Q: What does PET-MAD-S 1.6 (machine-learned potential) give for a neutral N self-interstitial (N_{i}) in δ-molybdenum mononitride (#186) (32-atom cell, N-rich growth conditions)?
A: The defect formation energy is 6.85 eV.

Q: What does DFT-r2SCAN give for Na2AgBiO4 (#13)?
A: The computed band gap is 0.48 eV.

Task: estimate the PBEsol+DMFT at 600 K with a fixed double counting result for CoSeS (Pmn21) (double counting: fixed, kelvin: 600).
Answer: magnetic ions' share of the states at the poorer edge of the gap by DMFT, taken as 0 if there is no gap or a wide band sets it 0.0 %

Task: estimate the r2SCAN+rVV10 result for Cu2ZnTiSe4 (I-4).
Answer: energy of formation -0.69 eV per atom

Q: What does PBEsol on HSE06 bands with spin–orbit coupling give for CuPt-ordered GaAlAs2?
A: The electron mobility at 300 K (mean over directions) is 3820 cm²/(V s), the electron mobility at 300 K (in the basal plane) is 4249 cm²/(V s), the electron mobility at 300 K (along c) is 2962 cm²/(V s), the hole mobility at 300 K (mean over directions) is 240.4 cm²/(V s), the hole mobility at 300 K (in the basal plane) is 247.2 cm²/(V s) and the hole mobility at 300 K (along c) is 226.9 cm²/(V s).

Q: What does DFT-PBE give for PbPtF6 (#148)?
A: The computed band gap is 2.01 eV.

Task: estimate the DFT-r2SCAN result for silver(I) nitrate (AgNO3) (#167).
Answer: density 4.31 g/cm³, energy above competing phases 8 meV/atom and cohesive energy 3.53 eV/atom
Measurements on AgNO3 (Pbca) find a density of 4.35 g/cm³ (298 K).

Task: estimate the DFT (LDA) result for Mo3NiB3 (#63).
Answer: energy of formation -0.55 eV per atom